C4H18B2P2 in No. 14; HSE06; theoretical least direct gap: 6.93 eV; theoretical band gap with spin-orbit coupling: 6.82 eV
RbAlTiO4 in Pna21; HSE06; theoretical least direct gap: 6.15 eV; theoretical band gap with spin-orbit coupling: 6.15 eV
uranium iridium sulfide UIrS4 in No. 10; HSE06; theoretical least direct gap: 1.93 eV
Na3Gd2(BO3)3 in No. 38; HSE06; theoretical least direct gap: 5.54 eV
TlLuGeS3 in No. 11; HSE06; theoretical least direct gap: 1.84 eV; theoretical band gap with spin-orbit coupling: 1.56 eV; theoretical least direct gap with spin-orbit coupling: 1.83 eV
gallium aluminum antimonide GaAlSb2 in No. 160; HSE06+D3; theoretical least direct gap: 1.21 eV; theoretical band gap with spin-orbit coupling: 0.98 eV; density: 5.07 g/cm³; energy above competing phases: 4 meV/atom
NaLi2VS4 in I-42m; HSE06; theoretical least direct gap: 2.70 eV; theoretical band gap with spin-orbit coupling: 2.41 eV
CoFeAlSe4 in P4122; HSE06; theoretical least direct gap: 1.83 eV